Calculated properties

[r²SCAN] Ag2 Ba1 Cd4 Sr1 Zn2 (Amm2, no. 38): cell volume V = 496.1 Å³, number of atoms in the cell = 20, volume per atom = 24.81 Å³